{"formula": "ordered Ba0.5Sr0.5TiO3", "sg": "Cm", "xc": "DFT (PBE)", "volume of the conventional unit cell [Å³]": 258.3, "number of atoms in the cell": 20}